When rhombohedral Sc4CoIr2 [R-3m] is calculated with r2SCAN meta-GGA, the Sc 3d electron count per atom (filled states) is 1.9, the normalized first moment of the occupied Sc 3d projected density of states about E_F is -2.04 eV, the Co 3d electron count per atom (filled states) is 7.9, the normalized first moment of the occupied Co 3d projected density of states about E_F is -1.57 eV, the Ir 5d electron count per atom (filled states) is 8.2 and the normalized first moment of the occupied Ir 5d projected density of states about E_F is -2.82 eV. When orthorhombic Zr3CoP2 [Pnma] is calculated with r2SCAN meta-GGA, the Zr 4d electron count per atom (filled states) is 3.2, the normalized first moment of the occupied Zr 4d projected density of states about E_F is -2.51 eV, the Co 3d electron count per atom (filled states) is 8.0, the normalized first moment of the occupied Co 3d projected density of states about E_F is -2.15 eV, the P 3p electron count per atom (filled states) is 3.8 and the normalized first moment of the occupied P 3p projected density of states about E_F is -4.50 eV. When orthorhombic BaSnBi [Cmcm] is calculated with r²SCAN+rVV10, the Ba 5p electron count per atom (filled states) is 6.0, the normalized first moment of the occupied Ba 5p projected density of states about E_F is -13.76 eV, the Sn 5s electron count per atom (filled states) is 1.8, the normalized first moment of the occupied Sn 5s projected density of states about E_F is -6.53 eV, the Sn 5p electron count per atom (filled states) is 2.7 and the normalized first moment of the occupied Sn 5p projected density of states about E_F is -2.21 eV. When V8Mo4Cr [C2/m] is calculated with r2SCAN meta-GGA, the V 3d electron count per atom (filled states) is 3.9, the normalized first moment of the occupied V 3d projected density of states about E_F is -1.49 eV, the Mo 4d electron count per atom (filled states) is 5.4, the normalized first moment of the occupied Mo 4d projected density of states about E_F is -2.27 eV, the Cr 3d electron count per atom (filled states) is 5.2 and the normalized first moment of the occupied Cr 3d projected density of states about E_F is -1.61 eV. When hexagonal Au2Zn3Sn2 [P63/mmc] is calculated with r2SCAN meta-GGA, the Sn 5p electron count per atom (filled states) is 3.0 and the normalized first moment of the occupied Sn 5p projected density of states about E_F is -3.72 eV. We ran r2SCAN meta-GGA on SrAgTeF [P4/nmm] and found that its F 2p electron count per atom (filled states) is 5.8 and its VBM-referenced center of mass of the occupied F 2p partial DOS is -5.87 eV. We ran r2SCAN meta-GGA on Ca2MgCu2 [C2/c] and found that its Cu 3d electron count per atom (filled states) is 9.9 and its normalized first moment of the occupied Cu 3d projected density of states about E_F is -3.02 eV. When trigonal TlCaAsI6 [P312] is calculated with r²SCAN+rVV10, the I 5p electron count per atom (filled states) is 5.3 and the VBM-referenced center of mass of the occupied I 5p partial DOS is -1.56 eV.